Calculated properties

Formula & Symmetry & Method & Remark & Total magnetic moment [μB per formula unit] \\
\hline
Cu$_5$O$_2$(SeO$_3$)$_2$Cl$_2$ & #2 & r2SCAN+rVV10 & - & 0.00 \\
technetium tribromide & #167 & r2SCAN+rVV10 & - & 0.00 \\
sodium lithium niobium sulfide Na$_2$LiNbS$_4$ & #82 & r2SCAN+rVV10 & - & 0.00 \\
Ir-Ni compound IrNi$_5$ & #65 & r2SCAN+rVV10 & - & 4.75 \\
Ru2FrP2 & Amm2 & r2SCAN meta-GGA & - & 0.00 \\
germanium telluride & #160 & vdW-DF-cx & - & 0.00 \\
Hf-Rh-Co compound HfRhCo$_4$ & #216 & r2SCAN+rVV10 & - & 7.02 \\
Li2Ca11Si4S14 & P-3m1 & r2SCAN+rVV10 & - & 0.00 \\
potassium sodium cobalt oxide K$_3$Na$_3$CoO$_4$ & #186 & r2SCAN meta-GGA & another spin order may be lower & 3.00 \\
sodium rhenium oxide Na$_5$ReO$_6$ & #12 & r2SCAN meta-GGA & - & 0.00 \\
monoclinic CuF2 & P21/c & r2SCAN-L & in its own antiferromagnetic order & 0.00 \\
Nb-Ga compound Nb$_3$Ga & #86 & DFT (PBEsol) & - & 0.00 \\